{"formula": "Ag3PO4", "sg": "P-3m1", "xc": "HSE06", "cell volume V [Å³]": 232.4, "number of formula units Z": 2}
{"formula": "Fe2Ge", "sg": "Pbcm", "xc": "r2SCAN", "cell volume V [Å³]": 152.2, "number of atoms in the cell": 12, "volume per atom [Å³]": 12.68}
{"formula": "AgSbI₄", "sg": "P2/m, #10", "xc": "r2SCAN+rVV10", "cell volume V (6 atoms) [Å³]": 220.9}
{"formula": "Ti₆CrGa₅", "sg": "Immm, #71", "xc": "r2SCAN", "cell volume V [Å³]": 374.4, "number of formula units Z": 2}
{"formula": "ZnGaAlSe₄", "sg": "I4̄, #82", "xc": "r2SCAN", "cell volume V (14 atoms) [Å³]": 339.1}
{"formula": "TlBaIO6", "sg": "P312", "xc": "HSE06", "cell volume V [Å³]": 149.9, "number of formula units Z": 1}
{"formula": "Y₂Cu₃Al", "sg": "R3̄m, #166", "xc": "PET-OMat-S (machine-learned potential)", "cell volume V (hexagonal axes, Z = 3) [Å³]": 319.9, "volume per atom [Å³]": 17.77}
{"formula": "PdSeS", "sg": "P2₁/c, #14", "xc": "rev-vdW-DF2", "cell volume V [Å³]": 240.3, "number of formula units Z": 4, "volume per atom [Å³]": 20.02}
{"formula": "tulameenite (FePt₂Cu)", "xc": "r2SCAN", "cell volume V [Å³]": 54.72, "number of atoms in the cell": 4, "volume per atom [Å³]": 13.68}
{"formula": "Cu₃InRh₂O₆", "sg": "C2/m, #12", "xc": "PBEsol", "cell volume V (Z = 2) [Å³]": 293.1}
{"formula": "Tl₄Si₅O₁₂", "sg": "C2/c, #15", "xc": "r2SCAN", "cell volume V [Å³]": 1418, "number of atoms in the cell": 84}
{"formula": "Co2N", "sg": "Pbcn", "xc": "SevenNet-0 (machine-learned potential)", "cell volume V (12 atoms) [Å³]": 110.4, "volume per atom [Å³]": 9.201}
{"formula": "LaPdAuGe2", "sg": "P4/nmm", "xc": "r2SCAN", "cell volume V [Å³]": 201.5, "number of formula units Z": 2, "volume per atom [Å³]": 20.15}
{"formula": "Sc₃Ag₂Zn₂", "sg": "I4/mmm, #139", "xc": "r2SCAN", "cell volume V [Å³]": 259.3, "number of formula units Z": 2, "volume per atom [Å³]": 18.52}
{"formula": "1T-ZrSe₂", "sg": "P3̄m1, #164", "xc": "optB86b-vdW", "cell volume V (Z = 1) [Å³]": 75.42}
{"formula": "Ga2AlAs3", "sg": "Imm2", "xc": "PBE", "cell volume V (Z = 2) [Å³]": 284.4}
{"formula": "BaAu₃Ga₂", "sg": "P6/mmm, #191", "xc": "BEEF-vdW", "cell volume V (Z = 1) [Å³]": 139.8}
{"formula": "Li₂InBS₄", "sg": "Ama2, #40", "xc": "PET-MAD-S 1.6 (machine-learned potential)", "cell volume V (32 atoms) [Å³]": 606.2}
{"formula": "LiHgO", "sg": "C2/m", "xc": "r2SCAN+rVV10", "cell volume V [Å³]": 169.9, "number of formula units Z": 4}
{"formula": "Ag₂CuAsSe₄", "sg": "I4̄, #82", "xc": "PBEsol", "cell volume V (16 atoms) [Å³]": 378.1}
{"formula": "Ag4Al", "sg": "C2/m", "xc": "r2SCAN", "cell volume V [Å³]": 167.8, "number of formula units Z": 2}
{"formula": "InGa₂Se₃", "sg": "C2/m, #12", "xc": "PET-OMAD-S+D3(BJ) (machine-learned potential)", "cell volume V [Å³]": 576.0, "number of formula units Z": 4, "volume per atom [Å³]": 24.00}
{"formula": "InSbO4", "sg": "Cmcm", "xc": "HSE06", "cell volume V (24 atoms) [Å³]": 352.9, "volume per atom [Å³]": 14.70}
{"formula": "MoRu₃", "sg": "P6₃/mmc, #194", "xc": "PBEsol", "cell volume V (Z = 2) [Å³]": 110.2}